Simulation summary

Ir2NiSi6 (space group I4/mmm) / PBE / volume of the unit cell 267.6 Å³ / number of atoms in the cell 18 / volume per atom 14.86 Å³
cubic NiBa2TeO6 (space group Fm-3m) / r²SCAN / unit cell volume (40 atoms) 533.2 Å³